r2SCAN+D3 gives LiZnPO4 in Cc (remark: of the electrons alone, at long wavelengths) an index of refraction of 1.61 and an optical birefringence of 0.0116. r2SCAN meta-GGA predicts that Zr6O in #162 has a mean atoms-in-molecules (AIM) charge on Zr of 0.25 e and a mean atoms-in-molecules (AIM) charge on O of -1.50 e. r2SCAN+U predicts that Cr3RbF9 in #191 has a colour parameter L* of 53, a color coordinate a* of 9, a b* value of 52 and a CIELAB chroma C* of 53. r2SCAN meta-GGA predicts that Au3Ca2As in #69 has an absorptive part of the interband relative permittivity at 3 eV of 7.9 and an absorptive part of the interband relative permittivity at 5 eV of 6.1.